[DFT-r2SCAN] NiY₂Zn₂ [#12]: cell volume V (20 atoms) = 403.6 Å³
[TM] SiTi₅ [#155]: cell volume (hexagonal axes) = 289.1 Å³, number of formula units Z = 3, volume per atom = 16.06 Å³
[GFN1-xTB (tight binding)] palladium (Pd): volume of the unit cell (4 atoms) = 63.31 Å³
[DFT (LDA)] C₄SiSn₃ [#215]: unit cell volume = 112.1 Å³, number of formula units Z = 1
[DFT-PBEsol] tantalum nitride (TaN) [#187]: unit cell volume (24 atoms) = 254.4 Å³
[rVV10] 1T-palladium ditelluride: volume of the conventional unit cell (Z = 1) = 78.75 Å³, volume per atom = 26.25 Å³
[DFT-r2SCAN] Cu₃HgTi₄ [#139]: volume of the unit cell (16 atoms) = 241.9 Å³, volume per atom = 15.12 Å³
[DFT-PBEsol] RbAlIn2I6 [R3]: unit-cell volume (hexagonal axes, Z = 3) = 1277 Å³
[DFT-r2SCAN] Al₃MnSc₃Si₂ [#189]: volume of the unit cell = 153.3 Å³, number of formula units Z = 1
[DFT-r2SCAN] AlCuHf [#187]: cell volume V = 97.68 Å³, number of formula units Z = 2, volume per atom = 16.28 Å³
[r2SCAN+rVV10] K4Pt2C4H [Cm]: unit cell volume = 470.8 Å³, number of atoms in the cell = 22, volume per atom = 21.40 Å³
[DFT-r2SCAN] HfN₄ScTi₂ [#160]: cell volume (hexagonal axes) = 501.1 Å³, number of formula units Z = 6